compound  symmetry  system  method  remark  result
Hf2CAs  P63/mmc  +2% biaxial strain in the (0001) plane, other dimensions held  HISS  -  average DOS within approximately ±0.2 eV of the Fermi level 0.336 states/eV per atom; ΔE vs. the undeformed cell 15.60 meV per atom; average in-plane stress (tensile positive) 7.719 GPa
Ba5Zn2In  I4/mcm  -  r2SCAN  metallic, and in good metals electrons carry most of the heat  bulk/shear modulus ratio 2.23; longitudinal acoustic velocity 2.51 km s⁻¹; transverse wave speed cT 1.33 km s⁻¹; average acoustic velocity 1.48 km s⁻¹; Debye temperature 126 K; minimum lattice contribution to the thermal conductivity 0.24 W/(m K)
Ta8Zn  I4/mmm  -  r2SCAN  -  cell length a 9.647 Å; unit-cell edge length c 3.428 Å; mass per unit volume 15.75 g/cc; average nearest-neighbor distance 2.835 Å
Na2ZrBr6  R-3  -  r²SCAN+rVV10  -  Zr quadrupolar coupling constant CQ (absolute value) 0.575 MHz; frequency of the uppermost Zr NQR line 0.173 MHz; zz component of the Br electric-field-gradient tensor in its principal axis system 12.0 ×10²¹ V/m²; Br-site field-gradient asymmetry parameter 0.05; Br quadrupolar coupling constant CQ (absolute value) 89.5 MHz; frequency of the uppermost Br NQR line 44.7 MHz
ruthenium dioxide (101)/calcium dialuminate (100)  -  -  r²SCAN+rVV10  this method failed a lab check: work of separation  work of separation W_sep 1.18 J/m²
Y3Pd4Al7  C2/m  -  r2SCAN  -  shear modulus 45.3 GPa; elastic modulus 119 GPa; Poisson's ratio ν 0.32; mass per unit volume 5.71 g/cc; B 108 GPa; universal elastic anisotropy (AU) 0.43
Sc2Rh5Sb  Pbam  -  r2SCAN  -  reflectivity (450 nm) 55 %; reflectivity (550 nm) 58 %; reflectivity (633 nm) 56 %; reflectivity (650 nm) 56 %
nickel monoboride (111)/La2BiO2(101)  -  -  r²SCAN+rVV10  -  work of separation W_sep 1.99 J/m²; minimum distance across the interface d_min 1.41 Å; work function of NiB minus that of La2BiO2 3.42 eV
Hf3ZnGa3 (001) surface  C2/m  film thickness 12.3 Å  PET-OMat-S (machine-learned potential)  -  surface energy γ 1.8 J/m²
TiRhGe  P-62m  -  r2SCAN  -  DOS at the Fermi level 0.83 per eV per atom
Cs2Pb(SO4)2  R-3m  -  r2SCAN  -  hole effective mass in the ab plane 2.2 m0
Ra2Cd(PO4)(P2O7)  Imm2  -  HSE06  -  max. abs. magnetic moment per O atom (within atomic spheres) 0.36 μB